Computed values

Calculations on CCTO (CaCu₃Ti₄O₁₂) with r2SCAN yield a total magnetic moment per atom of 0.00 Bohr magnetons per atom.